Calculated properties

* CoV$_5$O$_{12}$ (P1, no. 1): r²SCAN+U and HSE06 strongest infrared line wavenumber 669 cm-1, IR intensity of the most intense mode 9315 km/mol, total integrated IR intensity 19947 km/mol, largest ω$_{LO}$ among the polar modes 963 cm-1
* BiZn2ScO6 (R3): DFT (r2SCAN) strongest infrared line wavenumber 377 cm-1, IR intensity of the most intense mode 3064 km/mol, total integrated IR intensity 8346 km/mol, largest ω$_{LO}$ among the polar modes 653 cm-1
* ScSnTaO6 (P42nm): DFT (r2SCAN) strongest infrared line wavenumber 342 cm-1, IR intensity of the most intense mode 3591 km/mol, total integrated IR intensity 11412 km/mol, largest ω$_{LO}$ among the polar modes 801 cm-1
* NaY$_3$SiS$_7$ (P6$_3$, no. 173): DFT (r2SCAN) strongest infrared line wavenumber 256 cm-1, IR intensity of the most intense mode 941 km/mol, total integrated IR intensity 5952 km/mol, largest ω$_{LO}$ among the polar modes 567 cm-1
* BaMgCoF$_6$ (C2/c, no. 15): r²SCAN+U and HSE06 strongest infrared line wavenumber 375 cm-1, IR intensity of the most intense mode 394 km/mol, total integrated IR intensity 2085 km/mol, largest ω$_{LO}$ among the polar modes 529 cm-1
* PbTaF7 (P21/m): DFT (r2SCAN) strongest infrared line wavenumber 563 cm-1, IR intensity of the most intense mode 491 km/mol, total integrated IR intensity 3210 km/mol, largest ω$_{LO}$ among the polar modes 661 cm-1
* Ba$_5$SnTe$_6$ (C2/m, no. 12): r²SCAN+rVV10 and r²SCAN strongest infrared line wavenumber 112 cm-1, IR intensity of the most intense mode 286 km/mol, total integrated IR intensity 2160 km/mol, largest ω$_{LO}$ among the polar modes 143 cm-1
* Ba3MgNb2O9 (P-3m1): DFT (r2SCAN) strongest infrared line wavenumber 198 cm-1, IR intensity of the most intense mode 5262 km/mol, total integrated IR intensity 18202 km/mol, largest ω$_{LO}$ among the polar modes 790 cm-1
* ZnGa$_2$SiAs$_4$ (I-42m, no. 121): DFT (r2SCAN) strongest infrared line wavenumber 385 cm-1, IR intensity of the most intense mode 434 km/mol, total integrated IR intensity 1516 km/mol, largest ω$_{LO}$ among the polar modes 392 cm-1
* MgGa$_2$Te$_3$Se (P1, no. 1): r²SCAN+rVV10 and r²SCAN strongest infrared line wavenumber 250 cm-1, IR intensity of the most intense mode 246 km/mol, total integrated IR intensity 1466 km/mol, largest ω$_{LO}$ among the polar modes 292 cm-1
* Na$_2$AuBi (Cmcm, no. 63): r²SCAN+rVV10 and r²SCAN strongest infrared line wavenumber 123 cm-1, IR intensity of the most intense mode 170 km/mol, total integrated IR intensity 540 km/mol, largest ω$_{LO}$ among the polar modes 189 cm-1
* DyCo(CN)6·4H2O (Cmcm): r²SCAN+rVV10 and r²SCAN strongest infrared line wavenumber 3493 cm-1, IR intensity of the most intense mode 3388 km/mol, total integrated IR intensity 13128 km/mol, largest ω$_{LO}$ among the polar modes 3751 cm-1
* Ba$_2$(Se$_2$O$_5$)(SeO$_3$) (P-1, no. 2): DFT (r2SCAN) strongest infrared line wavenumber 529 cm-1, IR intensity of the most intense mode 883 km/mol, total integrated IR intensity 6274 km/mol, largest ω$_{LO}$ among the polar modes 876 cm-1
* Ag$_3$Co(CN)$_6$ (P-31m, no. 162): DFT (r2SCAN) strongest infrared line wavenumber 2227 cm-1, IR intensity of the most intense mode 858 km/mol, total integrated IR intensity 2213 km/mol, largest ω$_{LO}$ among the polar modes 2237 cm-1
* pyrochlore Y$_2$Ge$_2$O$_7$ (Fd-3m, no. 227): DFT (r2SCAN) strongest infrared line wavenumber 402 cm-1, IR intensity of the most intense mode 5324 km/mol, total integrated IR intensity 9381 km/mol, largest ω$_{LO}$ among the polar modes 711 cm-1
* IrTe$_6$Br$_3$ (R-3c, no. 167): r²SCAN+rVV10 and r²SCAN strongest infrared line wavenumber 76 cm-1, IR intensity of the most intense mode 679 km/mol, total integrated IR intensity 1835 km/mol, largest ω$_{LO}$ among the polar modes 185 cm-1
* Mg$_8$Mn$_3$O$_{11}$ (R-3m, no. 166): r²SCAN+U and HSE06 strongest infrared line wavenumber 374 cm-1, IR intensity of the most intense mode 3466 km/mol, total integrated IR intensity 13765 km/mol, largest ω$_{LO}$ among the polar modes 697 cm-1
* Ca$_2$YWO$_6$ (P2$_1$/c, no. 14): r²SCAN+U and HSE06 strongest infrared line wavenumber 559 cm-1, IR intensity of the most intense mode 1137 km/mol, total integrated IR intensity 10781 km/mol, largest ω$_{LO}$ among the polar modes 740 cm-1
* BiFeO3 (R3m): PBEsol+U strongest infrared line wavenumber 353 cm-1, IR intensity of the most intense mode 1431 km/mol, total integrated IR intensity 5490 km/mol, largest ω$_{LO}$ among the polar modes 623 cm-1
* SrMg$_5$P$_4$ (P-3m1, no. 164): DFT (r2SCAN) strongest infrared line wavenumber 317 cm-1, IR intensity of the most intense mode 2069 km/mol, total integrated IR intensity 5922 km/mol, largest ω$_{LO}$ among the polar modes 400 cm-1
* Li2BeF4 (R-3): DFT (r2SCAN) strongest infrared line wavenumber 780 cm-1, IR intensity of the most intense mode 721 km/mol, total integrated IR intensity 2426 km/mol, largest ω$_{LO}$ among the polar modes 920 cm-1
* FeAl$_2$ (Fddd, no. 70): r²SCAN and HSE06 strongest infrared line wavenumber 264 cm-1, IR intensity of the most intense mode 1216 km/mol, total integrated IR intensity 3482 km/mol, largest ω$_{LO}$ among the polar modes 413 cm-1
* LaIrSbO$_6$ (P312, no. 149): PBEsol+U strongest infrared line wavenumber 482 cm-1, IR intensity of the most intense mode 2710 km/mol, total integrated IR intensity 6723 km/mol, largest ω$_{LO}$ among the polar modes 664 cm-1
* NdSbO$_4$ (P2$_1$/c, no. 14): DFT (r2SCAN) strongest infrared line wavenumber 346 cm-1, IR intensity of the most intense mode 800 km/mol, total integrated IR intensity 4963 km/mol, largest ω$_{LO}$ among the polar modes 777 cm-1